DFT results

When zircon-type NbBO$_{4}$ is calculated with r²SCAN, the vibrational Helmholtz free energy at 50 K is 101 meV/atom, the vibrational Helmholtz free energy at 100 K is 101 meV/atom, the vibrational Helmholtz free energy at 200 K is 97 meV/atom, the vibrational Helmholtz free energy at 298 K is 88 meV/atom, the vibrational Helmholtz free energy at 600 K is 32 meV/atom and the vibrational Helmholtz free energy at 1000 K is -92 meV/atom.

We ran r2SCAN+rVV10 on Sr$_{3}$B$_{2}$Se$_{6}$ (C2/c) and found that its vibrational Helmholtz free energy at 50 K is 38 meV/atom, its vibrational Helmholtz free energy at 100 K is 33 meV/atom, its vibrational Helmholtz free energy at 200 K is 11 meV/atom, its vibrational Helmholtz free energy at 298 K is -21 meV/atom, its vibrational Helmholtz free energy at 600 K is -160 meV/atom and its vibrational Helmholtz free energy at 1000 K is -401 meV/atom.

We ran r²SCAN on LaSi$_{3}$N$_{5}$ (P2$_{1}$2$_{1}$2$_{1}$) and found that its vibrational Helmholtz free energy at 50 K is 100 meV/atom, its vibrational Helmholtz free energy at 100 K is 99 meV/atom, its vibrational Helmholtz free energy at 200 K is 93 meV/atom, its vibrational Helmholtz free energy at 298 K is 82 meV/atom, its vibrational Helmholtz free energy at 600 K is 20 meV/atom and its vibrational Helmholtz free energy at 1000 K is -114 meV/atom.

We ran r²SCAN on Cu$_{2}$ZnSiTe$_{2}$S$_{2}$ (C2) and found that its vibrational Helmholtz free energy at 50 K is 34 meV/atom, its vibrational Helmholtz free energy at 100 K is 30 meV/atom, its vibrational Helmholtz free energy at 200 K is 10 meV/atom, its vibrational Helmholtz free energy at 298 K is -20 meV/atom, its vibrational Helmholtz free energy at 600 K is -154 meV/atom and its vibrational Helmholtz free energy at 1000 K is -391 meV/atom.

When AgMg$_{2}$AlTe$_{4}$ (I$\bar{4}$2m) is calculated with r2SCAN+rVV10, the vibrational Helmholtz free energy at 50 K is 27 meV/atom, the vibrational Helmholtz free energy at 100 K is 20 meV/atom, the vibrational Helmholtz free energy at 200 K is -5 meV/atom, the vibrational Helmholtz free energy at 298 K is -41 meV/atom, the vibrational Helmholtz free energy at 600 K is -195 meV/atom and the vibrational Helmholtz free energy at 1000 K is -458 meV/atom.

We ran r2SCAN+U on GaCrWO$_{6}$ (P4$_{2}$nm) and found that its vibrational Helmholtz free energy at 50 K is 75 meV/atom, its vibrational Helmholtz free energy at 100 K is 74 meV/atom, its vibrational Helmholtz free energy at 200 K is 67 meV/atom, its vibrational Helmholtz free energy at 298 K is 54 meV/atom, its vibrational Helmholtz free energy at 600 K is -21 meV/atom and its vibrational Helmholtz free energy at 1000 K is -176 meV/atom.

We ran r²SCAN on Mo$_{9}$Se$_{11}$ (P6$_{3}$/m) and found that its vibrational Helmholtz free energy at 50 K is 31 meV/atom, its vibrational Helmholtz free energy at 100 K is 27 meV/atom, its vibrational Helmholtz free energy at 200 K is 8 meV/atom, its vibrational Helmholtz free energy at 298 K is -22 meV/atom, its vibrational Helmholtz free energy at 600 K is -157 meV/atom and its vibrational Helmholtz free energy at 1000 K is -395 meV/atom.

We ran r2SCAN+U on CaNiP2O7 (P-1) and found that its vibrational Helmholtz free energy at 50 K is 91 meV/atom, its vibrational Helmholtz free energy at 100 K is 90 meV/atom, its vibrational Helmholtz free energy at 200 K is 83 meV/atom, its vibrational Helmholtz free energy at 298 K is 69 meV/atom, its vibrational Helmholtz free energy at 600 K is -3 meV/atom and its vibrational Helmholtz free energy at 1000 K is -151 meV/atom.

When Ga$_{2}$TiO$_{5}$ (C2/c) is calculated with r²SCAN, the vibrational Helmholtz free energy at 50 K is 70 meV/atom, the vibrational Helmholtz free energy at 100 K is 69 meV/atom, the vibrational Helmholtz free energy at 200 K is 62 meV/atom, the vibrational Helmholtz free energy at 298 K is 47 meV/atom, the vibrational Helmholtz free energy at 600 K is -33 meV/atom and the vibrational Helmholtz free energy at 1000 K is -194 meV/atom.

We ran r2SCAN+U on Ni$_{2}$FeRhO$_{6}$ (R3) and found that its vibrational Helmholtz free energy at 50 K is 67 meV/atom, its vibrational Helmholtz free energy at 100 K is 66 meV/atom, its vibrational Helmholtz free energy at 200 K is 60 meV/atom, its vibrational Helmholtz free energy at 298 K is 46 meV/atom, its vibrational Helmholtz free energy at 600 K is -33 meV/atom and its vibrational Helmholtz free energy at 1000 K is -193 meV/atom.

When ordered Ba$_{1.5}$Sr$_{0.5}$MgSi$_{2}$O$_{7}$ (Cm) is calculated with r²SCAN, the vibrational Helmholtz free energy at 50 K is 78 meV/atom, the vibrational Helmholtz free energy at 100 K is 76 meV/atom, the vibrational Helmholtz free energy at 200 K is 66 meV/atom, the vibrational Helmholtz free energy at 298 K is 50 meV/atom, the vibrational Helmholtz free energy at 600 K is -35 meV/atom and the vibrational Helmholtz free energy at 1000 K is -200 meV/atom.

When Sr$_{2}$GdCu$_{2}$RuO$_{8}$ (P4/mbm) is calculated with r²SCAN, the vibrational Helmholtz free energy at 50 K is 54 meV/atom, the vibrational Helmholtz free energy at 100 K is 52 meV/atom, the vibrational Helmholtz free energy at 200 K is 41 meV/atom, the vibrational Helmholtz free energy at 298 K is 21 meV/atom, the vibrational Helmholtz free energy at 600 K is -79 meV/atom and the vibrational Helmholtz free energy at 1000 K is -268 meV/atom.

When Na4Al3Ge3O12I (P-43n) is calculated with r²SCAN, the vibrational Helmholtz free energy at 50 K is 72 meV/atom, the vibrational Helmholtz free energy at 100 K is 70 meV/atom, the vibrational Helmholtz free energy at 200 K is 59 meV/atom, the vibrational Helmholtz free energy at 298 K is 40 meV/atom, the vibrational Helmholtz free energy at 600 K is -51 meV/atom and the vibrational Helmholtz free energy at 1000 K is -225 meV/atom.

We ran r²SCAN on rocksalt HfC (Fm$\bar{3}$m) and found that its vibrational Helmholtz free energy at 50 K is 67 meV/atom, its vibrational Helmholtz free energy at 100 K is 66 meV/atom, its vibrational Helmholtz free energy at 200 K is 56 meV/atom, its vibrational Helmholtz free energy at 298 K is 39 meV/atom, its vibrational Helmholtz free energy at 600 K is -48 meV/atom and its vibrational Helmholtz free energy at 1000 K is -219 meV/atom.

We ran r²SCAN on TbMoB$_{4}$ (Pbam) and found that its vibrational Helmholtz free energy at 50 K is 87 meV/atom, its vibrational Helmholtz free energy at 100 K is 86 meV/atom, its vibrational Helmholtz free energy at 200 K is 81 meV/atom, its vibrational Helmholtz free energy at 298 K is 69 meV/atom, its vibrational Helmholtz free energy at 600 K is 2 meV/atom and its vibrational Helmholtz free energy at 1000 K is -139 meV/atom.

We ran r²SCAN on CuB2S4O16 (P-1) and found that its vibrational Helmholtz free energy at 50 K is 108 meV/atom, its vibrational Helmholtz free energy at 100 K is 107 meV/atom, its vibrational Helmholtz free energy at 200 K is 100 meV/atom, its vibrational Helmholtz free energy at 298 K is 87 meV/atom, its vibrational Helmholtz free energy at 600 K is 21 meV/atom and its vibrational Helmholtz free energy at 1000 K is -115 meV/atom.

We ran r2SCAN+U+rVV10 on Co(NO$_{3}$)$_{2}$·2H$_{2}$O (P2$_{1}$/c) and found that its vibrational Helmholtz free energy at 50 K is 156 meV/atom, its vibrational Helmholtz free energy at 100 K is 155 meV/atom, its vibrational Helmholtz free energy at 200 K is 147 meV/atom, its vibrational Helmholtz free energy at 298 K is 134 meV/atom, its vibrational Helmholtz free energy at 600 K is 67 meV/atom and its vibrational Helmholtz free energy at 1000 K is -66 meV/atom.

When RbCaH3 (Pm-3m) is calculated with r²SCAN, the vibrational Helmholtz free energy at 50 K is 88 meV/atom, the vibrational Helmholtz free energy at 100 K is 85 meV/atom, the vibrational Helmholtz free energy at 200 K is 73 meV/atom, the vibrational Helmholtz free energy at 298 K is 54 meV/atom, the vibrational Helmholtz free energy at 600 K is -36 meV/atom and the vibrational Helmholtz free energy at 1000 K is -206 meV/atom.

We ran r2SCAN+rVV10 on ZrCl$_{3}$ (C2/m) and found that its vibrational Helmholtz free energy at 50 K is 34 meV/atom, its vibrational Helmholtz free energy at 100 K is 30 meV/atom, its vibrational Helmholtz free energy at 200 K is 11 meV/atom, its vibrational Helmholtz free energy at 298 K is -18 meV/atom, its vibrational Helmholtz free energy at 600 K is -149 meV/atom and its vibrational Helmholtz free energy at 1000 K is -383 meV/atom.

When Mn$_{2}$GaGe (I4mm) is calculated with r²SCAN, the vibrational Helmholtz free energy at 50 K is 30 meV/atom, the vibrational Helmholtz free energy at 100 K is 27 meV/atom, the vibrational Helmholtz free energy at 200 K is 9 meV/atom, the vibrational Helmholtz free energy at 298 K is -21 meV/atom, the vibrational Helmholtz free energy at 600 K is -153 meV/atom and the vibrational Helmholtz free energy at 1000 K is -389 meV/atom.

We ran r2SCAN+rVV10 on CH8BeF4LiNO (P21/c) and found that its vibrational Helmholtz free energy at 50 K is 196 meV/atom, its vibrational Helmholtz free energy at 100 K is 195 meV/atom, its vibrational Helmholtz free energy at 200 K is 187 meV/atom, its vibrational Helmholtz free energy at 298 K is 176 meV/atom, its vibrational Helmholtz free energy at 600 K is 116 meV/atom and its vibrational Helmholtz free energy at 1000 K is -3 meV/atom.

We ran r²SCAN on CuBS$_{2}$ (P2$_{1}$) and found that its vibrational Helmholtz free energy at 50 K is 60 meV/atom, its vibrational Helmholtz free energy at 100 K is 58 meV/atom, its vibrational Helmholtz free energy at 200 K is 45 meV/atom, its vibrational Helmholtz free energy at 298 K is 24 meV/atom, its vibrational Helmholtz free energy at 600 K is -77 meV/atom and its vibrational Helmholtz free energy at 1000 K is -266 meV/atom.

We ran r²SCAN on HgGa$_{4}$P$_{4}$Se (R3m) and found that its vibrational Helmholtz free energy at 50 K is 40 meV/atom, its vibrational Helmholtz free energy at 100 K is 36 meV/atom, its vibrational Helmholtz free energy at 200 K is 18 meV/atom, its vibrational Helmholtz free energy at 298 K is -9 meV/atom, its vibrational Helmholtz free energy at 600 K is -134 meV/atom and its vibrational Helmholtz free energy at 1000 K is -358 meV/atom.

When AgCuCdGeSe$_{4}$ (I$\bar{4}$) is calculated with r2SCAN+rVV10, the vibrational Helmholtz free energy at 50 K is 24 meV/atom, the vibrational Helmholtz free energy at 100 K is 17 meV/atom, the vibrational Helmholtz free energy at 200 K is -9 meV/atom, the vibrational Helmholtz free energy at 298 K is -46 meV/atom, the vibrational Helmholtz free energy at 600 K is -203 meV/atom and the vibrational Helmholtz free energy at 1000 K is -472 meV/atom.

When RuTeSe (P2$_{1}$3) is calculated with r²SCAN, the vibrational Helmholtz free energy at 50 K is 34 meV/atom, the vibrational Helmholtz free energy at 100 K is 31 meV/atom, the vibrational Helmholtz free energy at 200 K is 16 meV/atom, the vibrational Helmholtz free energy at 298 K is -11 meV/atom, the vibrational Helmholtz free energy at 600 K is -134 meV/atom and the vibrational Helmholtz free energy at 1000 K is -357 meV/atom.

When SnSO$_{4}$ (P$\bar{1}$) is calculated with r2SCAN+rVV10, the vibrational Helmholtz free energy at 50 K is 84 meV/atom, the vibrational Helmholtz free energy at 100 K is 81 meV/atom, the vibrational Helmholtz free energy at 200 K is 68 meV/atom, the vibrational Helmholtz free energy at 298 K is 48 meV/atom, the vibrational Helmholtz free energy at 600 K is -45 meV/atom and the vibrational Helmholtz free energy at 1000 K is -220 meV/atom.

When Ca$_{2}$ZrSi$_{4}$O$_{12}$ (P2$_{1}$/m) is calculated with r²SCAN, the vibrational Helmholtz free energy at 50 K is 87 meV/atom, the vibrational Helmholtz free energy at 100 K is 86 meV/atom, the vibrational Helmholtz free energy at 200 K is 78 meV/atom, the vibrational Helmholtz free energy at 298 K is 64 meV/atom, the vibrational Helmholtz free energy at 600 K is -12 meV/atom and the vibrational Helmholtz free energy at 1000 K is -164 meV/atom.

We ran r²SCAN on CuSeO$_{4}$ (C2/c) and found that its vibrational Helmholtz free energy at 50 K is 73 meV/atom, its vibrational Helmholtz free energy at 100 K is 71 meV/atom, its vibrational Helmholtz free energy at 200 K is 61 meV/atom, its vibrational Helmholtz free energy at 298 K is 43 meV/atom, its vibrational Helmholtz free energy at 600 K is -45 meV/atom and its vibrational Helmholtz free energy at 1000 K is -216 meV/atom.

We ran r2SCAN+U on NaCo(SO4)F·2H2O (P21/m) and found that its vibrational Helmholtz free energy at 50 K is 146 meV/atom, its vibrational Helmholtz free energy at 100 K is 145 meV/atom, its vibrational Helmholtz free energy at 200 K is 136 meV/atom, its vibrational Helmholtz free energy at 298 K is 122 meV/atom, its vibrational Helmholtz free energy at 600 K is 51 meV/atom and its vibrational Helmholtz free energy at 1000 K is -90 meV/atom.

When Fe$_{3}$PtN (Pm$\bar{3}$m) is calculated with r²SCAN, the vibrational Helmholtz free energy at 50 K is 45 meV/atom, the vibrational Helmholtz free energy at 100 K is 42 meV/atom, the vibrational Helmholtz free energy at 200 K is 25 meV/atom, the vibrational Helmholtz free energy at 298 K is -1 meV/atom, the vibrational Helmholtz free energy at 600 K is -120 meV/atom and the vibrational Helmholtz free energy at 1000 K is -336 meV/atom.

When TlBiSe2 (R-3m) is calculated with r2SCAN+rVV10, the vibrational Helmholtz free energy at 50 K is 14 meV/atom, the vibrational Helmholtz free energy at 100 K is 4 meV/atom, the vibrational Helmholtz free energy at 200 K is -31 meV/atom, the vibrational Helmholtz free energy at 298 K is -78 meV/atom, the vibrational Helmholtz free energy at 600 K is -266 meV/atom and the vibrational Helmholtz free energy at 1000 K is -576 meV/atom.

We ran r2SCAN+rVV10 on Bi$_{3}$InSe$_{6}$ (R3m) and found that its vibrational Helmholtz free energy at 50 K is 19 meV/atom, its vibrational Helmholtz free energy at 100 K is 11 meV/atom, its vibrational Helmholtz free energy at 200 K is -18 meV/atom, its vibrational Helmholtz free energy at 298 K is -58 meV/atom, its vibrational Helmholtz free energy at 600 K is -228 meV/atom and its vibrational Helmholtz free energy at 1000 K is -512 meV/atom.